Calculated properties

At the MACE-MPA-0 (machine-learned potential) level, monoclinic silver carbonate (pressurized to 2.5 GPa) shows a min. optical phonon freq. at Γ (imag. as negative) of 21.96 cm^-1. According to r²SCAN+rVV10, C10H2Cl4F3NO2 (space group P-1) has an occupation n_2p per C atom of 2.3, an occupied C 2p band centre relative to the VBM of -5.63 eV, an occupation n_1s per H atom of 0.7, an occupied H 1s band centre relative to the VBM of -5.47 eV, an occupation n_2p per O atom of 4.6 and an occupied O 2p band centre relative to the VBM of -3.16 eV. At the r²SCAN+rVV10 level, monoclinic C8H4ClNO2Te (space group P21/c) shows a dNN(C–H) of 1.08 angstrom, a dNN(O–N) of 1.30 angstrom, a dNN(C–N) of 1.34 angstrom, a nearest-neighbour spacing d(C–C) of 1.36 angstrom, a dNN(C–O) of 1.36 angstrom and a dNN(C–Te) of 2.05 angstrom. At the DFT-r2SCAN level, CuPt-ordered GaAlAs2 (space group R3m) (T = 600 K) shows a cutoff frequency for 50% of the phonon heat transport of 64 cm^-1 and a cutoff frequency for 90% of the phonon heat transport of 123 cm^-1. At the DFT-r2SCAN level, the (10-11) surface of rhombohedral ScTa3O6 (space group R-3) shows a surface energy per unit area of 0.9 J m-2. At the DFT-r2SCAN level, the (110) surface of Lu2CdS4 (space group Fd-3m) (ending in half a plane of Lu over S, from the bulk band edges) shows a surface electron affinity (EA) of 4.0 eV. At the DFT-r2SCAN level, the (116) surface of tetragonal Fe7Ge (space group I4/mmm) shows a vacuum work function of 4.5 eV. At the DFT-r2SCAN level, tetragonal Cu2SnSiAs4 (space group I-4) shows a DOS at EF of 0.50 per eV per atom.